DFT results

HfSnSi$_2$O$_8$ (space group P1) by vdW-DF -> cell volume 213.7 Å³, number of formula units Z 1
Mn5Co (space group Cmmm) by MEAM (force field) -> unit cell volume 145.3 Å³, number of formula units Z 2
Y$_2$Cu$_7$In$_3$ (space group P2/m) by r2SCAN -> volume of the unit cell (Z = 1) 206.5 Å³
B$_5$NAs$_4$ (space group R3m) by GFN1-xTB (tight binding) -> cell volume V (hexagonal axes, 30 atoms) 353.2 Å³
YHf$_2$N$_3$ (space group P6$_3$/mmc) by r2SCAN -> unit-cell volume (12 atoms) 151.4 Å³
RbAg$_2$VBr$_6$ (space group P1) by r2SCAN+U+rVV10 -> unit-cell volume 288.6 Å³, number of atoms in the cell 10
Ba$_2$MnTaO$_6$ (space group I4/mmm) by r2SCAN+U -> unit cell volume (Z = 2) 267.6 Å³, volume per atom 13.38 Å³
NiHfS$_3$ (space group P$\bar{3}$1c) by r2SCAN+rVV10 -> unit cell volume 373.0 Å³, number of atoms in the cell 20
Fe$_3$GaSb$_2$ (space group P6/mmm) by r2SCAN -> unit cell volume 106.0 Å³, number of formula units Z 1
Ba$_2$TiRuO$_6$ (space group I4/mmm) by PET-OMat-S (machine-learned potential) -> unit cell volume (Z = 2) 263.0 Å³, volume per atom 13.15 Å³
ZrCrN$_2$ (space group P$\bar{6}$m2) by PBE (remark: not the ground state) -> unit cell volume (4 atoms) 51.04 Å³
CsSCN (space group Pnma) by rev-vdW-DF2 -> volume of the unit cell (Z = 4) 412.2 Å³
In$_4$Bi (space group P$\bar{3}$m1) by PBEsol -> cell volume 134.6 Å³, number of formula units Z 1, volume per atom 26.93 Å³
ordered W$_{0.5}$Mo$_{0.5}$Ge$_2$ (space group C2/m) by PET-OMat-S (machine-learned potential) -> volume of the conventional unit cell (12 atoms) 185.0 Å³
NbCoGe (space group Pnma) by MACE-MPA-0 (machine-learned potential) -> conventional cell volume 171.5 Å³, number of formula units Z 4, volume per atom 14.29 Å³
Nb2Pt (space group P4/nmm) by MACE-MPA-0 (machine-learned potential) -> cell volume V (6 atoms) 103.5 Å³, volume per atom 17.24 Å³